DFT results

r²SCAN+rVV10 run on alpha-WCl₆ finished: cell volume (hexagonal axes) = 526.9 Å³, number of atoms in the cell = 21
HSE06 run on TaHfGe in I4/mmm, tetragonal finished: cell volume (12 atoms) = 219.2 Å³
r²SCAN run on full-Heusler Rh₂MnSb in Fm3̄m, cubic finished: cell volume = 247.8 Å³, number of formula units Z = 4
r²SCAN+rVV10 run on CuBrCl5 in P-1 finished: cell volume = 386.0 Å³, number of formula units Z = 2